DFT results

crystal	space group	theory	result
orthorhombic As4In2MgSn	Fmm2, No. 42	PBEsol	volume of the unit cell (32 atoms) 892.3 Å³
MgCo4Al8	I4/mmm	r2SCAN	volume of the unit cell 355.9 Å³; number of formula units Z 2
orthorhombic GeN5NbY2	Cmc21, No. 36	r2SCAN	volume of the unit cell (Z = 4) 435.2 Å³
1T-NbSe2	P-3m1	r²SCAN+rVV10	volume of the unit cell 66.26 Å³; number of atoms in the cell 3
tetragonal Ag4LiZn4	I4/mmm, No. 139	HSE06	volume of the unit cell (18 atoms) 285.7 Å³; volume per atom 15.87 Å³
tetragonal CGe13	I-4m2, No. 119	HISS	volume of the unit cell (28 atoms) 579.1 Å³
rhombohedral CoO2Pt	R-3m, No. 166	r2SCAN	volume of the unit cell (hexagonal axes, 12 atoms) 123.3 Å³
orthorhombic AlCoFe14	Cmmm, No. 65	r2SCAN	volume of the unit cell 375.0 Å³; number of formula units Z 2
tetragonal GeSbV	I4mm, No. 107	SCAN	volume of the unit cell (Z = 2) 100.7 Å³
MoGeSi	P4/nmm	PBEsol	volume of the unit cell 88.70 Å³; number of atoms in the cell 6; volume per atom 14.78 Å³
Np2O5	C2/c	r2SCAN	volume of the unit cell 452.5 Å³; number of formula units Z 4; volume per atom 16.16 Å³
hexagonal BaSe3Zr	P63, No. 173	r2SCAN	volume of the unit cell 888.3 Å³; number of formula units Z 6
trigonal FeNiPt	P3m1, No. 156	PBE	volume of the unit cell (Z = 1) 39.38 Å³; volume per atom 13.13 Å³
trigonal Mo4Nb5	P-3m1, No. 164	WC	volume of the unit cell 149.2 Å³; number of atoms in the cell 9
trigonal BiI4Sb3Te4	P3m1, No. 156	rVV10	volume of the unit cell (Z = 1) 452.4 Å³; volume per atom 37.70 Å³
monoclinic AlB4Fe4Ga	C2/m, No. 12	HSE06	volume of the unit cell 183.1 Å³; number of formula units Z 2